* Li2GeO3 (lithium metagermanate) [Cmc21], chromium incorporated on the lithium sublattice: DD-RSH-CAM triple donor level (2+/3+) above Ev 0.66 eV, triple donor level (2+/3+) below Ec 7.43 eV, double donor level (+/2+) above Ev 3.71 eV, double donor level (+/2+) below Ec 4.39 eV
* Bi3O2S3 [I4/mmm], chlorine incorporated on the oxygen sublattice: DD-RSH-CAM (remark: further charges may be stable) donor level (0/+) above Ev 0.77 eV, donor level (0/+) below Ec 0.00 eV
* CaO (burnt lime), fluorine incorporated on the oxygen sublattice: DD-RSH-CAM (remark: further charges may be stable) donor level (0/+) above Ev 7.02 eV, donor level (0/+) below Ec 0.04 eV
* C6H11N3 [C2/c], vacant nitrogen site, site 8f at 0.22 0.03 0.06: r²SCAN+rVV10 with HSE06 band edges transition level (-/+) above Ev 3.06 eV, transition level (-/+) below Ec 2.31 eV
* MgGeTeO6 [P-31c], magnesium-on-germanium antisite defect: r²SCAN with HSE06 band edges double acceptor level (2-/-) above Ev 2.44 eV, double acceptor level (2-/-) below Ec 2.28 eV
* chalcopyrite In0.5Al0.5As, silicon incorporated on the aluminum sublattice: HSE06 donor level (0/+) above Ev 1.64 eV, donor level (0/+) below Ec 0.00 eV
* 4H-SiC [P63mc], F on C's site next to Mg on Si's site: HSE06 transition level (-/+) above Ev 1.90 eV, transition level (-/+) below Ec 1.24 eV
* rock-salt magnesium monosulfide, lithium incorporated on the magnesium sublattice: DD-RSH-CAM (remark: further charges may be stable) acceptor level (-/0) above Ev 0.51 eV, acceptor level (-/0) below Ec 3.95 eV
* ordered GaSb0.5P0.5 [I-42d], iron incorporated on the gallium sublattice: r²SCAN with HSE06 band edges acceptor level (-/0) above Ev 0.55 eV, acceptor level (-/0) below Ec 1.05 eV, double acceptor level (2-/-) above Ev 1.31 eV, double acceptor level (2-/-) below Ec 0.29 eV
* baddeleyite-type hafnium(IV) oxide, hydrogen–vacancy complex (H_{i}–Va_{Hf}): r2SCAN (remark: the host may rearrange around v_Hf–H_i(0)) acceptor level (-/0) above Ev 0.95 eV
* ordered Cd0.875Zn0.125Te [F-43m], lithium incorporated on the cadmium sublattice, site 24g at 0.0 0.25 0.25: r²SCAN+rVV10 with HSE06 band edges acceptor level (-/0) above Ev 0.08 eV, acceptor level (-/0) below Ec 1.53 eV
* cubic Sc2O3 [Ia-3], F on O's site next to N on O's site: HSE06 (remark: the host may rearrange around F_O–N_O(+5)) transition level (3+/5+) above Ev 0.98 eV, transition level (3+/5+) below Ec 4.72 eV
* P2Te2O9 [Cc], tin incorporated on the tellurium sublattice, site 4a at 0.03 0.47 0.06: DD-RSH-CAM (remark: further charges may be stable) acceptor level (-/0) above Ev 4.33 eV, acceptor level (-/0) below Ec 2.18 eV, double acceptor level (2-/-) above Ev 4.33 eV, double acceptor level (2-/-) below Ec 2.18 eV
* PrOBr (praseodymium oxide bromide) [P4/nmm], vacant bromine site: HSE06 (remark: 4f levels left out) donor level (0/+) above Ev 4.29 eV, donor level (0/+) below Ec 1.23 eV, acceptor level (-/0) above Ev 4.88 eV, acceptor level (-/0) below Ec 0.64 eV
* spinel Y2ZnSe4, vacant selenium site: HSE06 (remark: further charges may be stable) double donor level (+/2+) above Ev 1.00 eV, double donor level (+/2+) below Ec 0.06 eV, donor level (0/+) above Ev 1.04 eV, donor level (0/+) below Ec 0.01 eV
* ordered CdTe0.75S0.25 [Pmm2], vacant sulfur site: r²SCAN+rVV10 with HSE06 band edges transition level (0/2+) above Ev 0.60 eV, transition level (0/2+) below Ec 0.75 eV
* alpha-quartz SiO2 [P3221], Hf on Si's site next to S on O's site: HSE06 (remark: Hf_Si–S_O(+3) may not be converged; the host may rearrange around Hf_Si–S_O(+2)) triple donor level (2+/3+) above Ev 0.82 eV, triple donor level (2+/3+) below Ec 6.96 eV
* Sr2CuGaO3S [P4/nmm], dysprosium incorporated on the strontium sublattice, site 2c at 0.25 0.25 0.18: HSE06 (remark: 4f levels left out) donor level (0/+) above Ev 2.04 eV, donor level (0/+) below Ec 0.02 eV
* ZnAlAsSe [R3m], O on As's site: r²SCAN with HSE06 band edges transition level (-/+) above Ev 1.56 eV, transition level (-/+) below Ec 0.86 eV
* beta-gallium sesquioxide [C2/m], lithium–chlorine complex (Li_{Ga}–Cl_{O}): HSE06 donor level (0/+) above Ev 1.03 eV, donor level (0/+) below Ec 3.15 eV, acceptor level (-/0) above Ev 1.32 eV, acceptor level (-/0) below Ec 2.87 eV
* AgInS2 (silver indium disulfide) [R-3m], vacant indium site: r²SCAN with HSE06 band edges (remark: further charges may be stable) transition level (-/+) above Ev 0.53 eV, transition level (-/+) below Ec 0.38 eV, transition level (3-/-) above Ev 0.57 eV, transition level (3-/-) below Ec 0.34 eV
* alpha-cuprous tetrachloroaluminate, magnesium incorporated on the copper sublattice: HSE06 transition level (-/+) above Ev 3.21 eV, transition level (-/+) below Ec 1.28 eV
* defect zinc-blende Si3P4, oxygen incorporated on the phosphorus sublattice: HSE06 donor level (0/+) above Ev 0.63 eV, donor level (0/+) below Ec 0.39 eV, acceptor level (-/0) above Ev 0.92 eV, acceptor level (-/0) below Ec 0.09 eV
* Cu2ZnSiTe3S [Cm], F on Te's site, site 2a at 0.62 0 0.21: DD-RSH-CAM donor level (0/+) above Ev 1.27 eV, donor level (0/+) below Ec 0.02 eV
* CdPtGeO5 [C2/c], cadmium-on-platinum antisite defect: DD-RSH-CAM (remark: further charges may be stable) double acceptor level (2-/-) above Ev 1.48 eV, double acceptor level (2-/-) below Ec 1.93 eV
* melt-quenched amorphous In2O3, vacant indium site, mean over sites: r2SCAN (remark: the same calculation in HSE06 failed its lab check; a learned potential made the glass) double acceptor level (2-/-) above Ev 1.23 eV, triple acceptor level (3-/2-) above Ev 0.78 eV, transition level (3-/-) above Ev 1.01 eV